{"formula": "Sc3In3N2O2F20", "sg": "P1", "xc": "DFT-r2SCAN", "unit-cell volume [Å³]": 443.7, "number of atoms in the cell": 30}
{"formula": "Au3 Ba1 Ga2", "sg": "P6/mmm", "xc": "DFT (LDA)", "volume of the conventional unit cell (Z = 1) [Å³]": 122.9, "volume per atom [Å³]": 20.49}
{"formula": "Ca1 La1 O4 Sc1", "sg": "I4mm", "xc": "DFT-PBEsol", "unit cell volume (14 atoms) [Å³]": 201.5}
{"formula": "epsilon-dititanium nitride", "xc": "PET-OMAD-S (machine-learned potential)", "cell volume V (6 atoms) [Å³]": 72.11}
{"formula": "RbBrCl2", "sg": "R-3m", "xc": "DFT-r2SCAN", "conventional cell volume (hexagonal axes, Z = 3) [Å³]": 366.7}
{"formula": "Al2 Au1 Ti2", "sg": "P4/mbm", "xc": "DFT-r2SCAN", "conventional cell volume (10 atoms) [Å³]": 166.1}
{"formula": "CdSiO3 (cadmium metasilicate)", "sg": "R-3c", "xc": "DFT-PBEsol", "cell volume V (hexagonal axes) [Å³]": 281.1, "number of formula units Z": 6, "volume per atom [Å³]": 9.369}
{"formula": "Gd1 In3 Pd2", "sg": "P6/mmm", "xc": "DFT-PBEsol", "volume of the unit cell (Z = 1) [Å³]": 125.5}